[r²SCANh] Ti4Ca23SrO32 (space group Cmmm): cell volume = 1678 Å³, number of atoms in the cell = 120, volume per atom = 13.98 Å³
[HSE] CuBSSe (space group I2_12_12_1): conventional cell volume (Z = 4) = 248.1 Å³
[PET-OMat-S (machine-learned potential)] AlCoIrTi (space group P4mm): unit cell volume = 54.23 Å³, number of atoms in the cell = 4
[r²SCAN] VZrTbO6 (space group C2/c): volume of the conventional unit cell = 844.6 Å³, number of atoms in the cell = 72
[r²SCAN] SnSiO3 (space group P2/c): volume of the conventional unit cell = 892.2 Å³, number of atoms in the cell = 60, volume per atom = 14.87 Å³
[MACE-MPA-0 (machine-learned potential)] Co4Mo3Mn (space group I4/mmm): conventional cell volume (16 atoms) = 198.2 Å³
[optB86b-vdW] SnSi2 (space group I4/mmm): unit cell volume = 117.5 Å³, number of formula units Z = 2
[r²SCAN+rVV10] GaIrBa2 (space group R3m): conventional cell volume (hexagonal axes) = 434.8 Å³, number of formula units Z = 3, volume per atom = 36.23 Å³